Simulation summary

crystal; space group; method; result
Be₃Sc₄Ge₄; P-6m2; DFT-r2SCAN; "unit cell volume 183.0 Å³; number of atoms in the cell 11"
In₃Sb; Pmm2; DFT-PBE; "unit cell volume 110.6 Å³; number of atoms in the cell 4"
YAlV2O8; I-4; SevenNet-0 (machine-learned potential); unit cell volume (Z = 2) 264.7 Å³
Mn₃LiTe₄; Pm-3m; DFT-r2SCAN; unit cell volume (Z = 1) 193.5 Å³
ZrInAgTe₄; Pnma; r²SCAN+rVV10; unit cell volume (28 atoms) 850.9 Å³
Sc5Bi4S; Immm; DFT-PBEsol; "unit cell volume 487.2 Å³; number of formula units Z 2"
PtSi2; Pnnm; DFT-r2SCAN; unit cell volume (Z = 2) 95.94 Å³
Pt5Si2; C2/c; optPBE-vdW; "unit cell volume 439.2 Å³; number of atoms in the cell 28"
HfCrSi2C4; P3m1; r²SCAN+rVV10; "unit cell volume 94.87 Å³; number of atoms in the cell 8; volume per atom 11.86 Å³"
Mo₅B₂Si T2 phase; -; PET-OMAD-S (machine-learned potential); "unit cell volume (Z = 4) 396.5 Å³; volume per atom 12.39 Å³"
Nb₂LuK₃O₈; P-3m1; r²SCAN+D3(BJ)-ATM; "unit cell volume 236.2 Å³; number of formula units Z 1"
Y3ScO6; R3; DFT-PBE; "unit cell volume (hexagonal axes) 416.8 Å³; number of atoms in the cell 30"
Sr3CaSc2Ru2O12; R3; DFT-PBE; unit cell volume (hexagonal axes, 60 atoms) 769.9 Å³
InAlN2; C2/m; DFT-r2SCAN; "unit cell volume 255.8 Å³; number of formula units Z 6"
ZnK₂Cl₄; I4/mmm; DFT-HSE06; unit cell volume (Z = 2) 382.4 Å³
Ga₂Sc₄YSrSi₂S₂; Pmmn; DFT-r2SCAN; "unit cell volume 495.8 Å³; number of atoms in the cell 24"
Ba2LiAgHfS5; P-1; DFT-PBEsol; unit cell volume (20 atoms) 459.8 Å³
InGaSSe; R3m; PET-OMat-S (machine-learned potential); "unit cell volume (hexagonal axes) 283.1 Å³; number of formula units Z 3"
Cu₂CaO₂; I4₁/amd; DFT-r2SCAN; "unit cell volume 261.2 Å³; number of formula units Z 4"
La2MnIr4As3; P-4m2; DFT-r2SCAN; "unit cell volume (10 atoms) 184.9 Å³; volume per atom 18.49 Å³"
Tl₄HgS₂; P-1; DFT-HSE06; unit cell volume (Z = 1) 259.9 Å³
La2AlRuO6; P4/mmm; PET-MAD-S 1.6 (machine-learned potential); "unit cell volume 115.5 Å³; number of formula units Z 1"
Bi₂Ag₂LaSr; P-3m1; DFT-r2SCAN; "unit cell volume 176.8 Å³; number of formula units Z 1"
Au₂Zr₃Hf; P4mm; DFT-r2SCAN; "unit cell volume 125.6 Å³; number of formula units Z 1; volume per atom 20.94 Å³"
NaLiSO4; I-4; SCAN0; "unit cell volume 182.7 Å³; number of formula units Z 2"
Ga₂PBi; I-42d; DFT-HSE06; unit cell volume (Z = 4) 406.3 Å³
AgInGe2O6; C2/c; DFT-r2SCAN; unit cell volume (40 atoms) 521.6 Å³
CuRhTi₆; I4/mmm; DFT-r2SCAN; "unit cell volume 252.1 Å³; number of formula units Z 2; volume per atom 15.76 Å³"
ZrCuSnSb; P4/nmm; DFT-PBE; "unit cell volume (Z = 2) 165.1 Å³; volume per atom 20.64 Å³"
Bi₃Au₂Pd; P6₃mc; DFT-r2SCAN; unit cell volume (12 atoms) 296.0 Å³
InGa3Te3Se; P3m1; r²SCAN+D3(BJ); unit cell volume (8 atoms) 242.2 Å³
La₂O₂Te; I4/mmm; BEEF-vdW; "unit cell volume 228.9 Å³; number of formula units Z 2"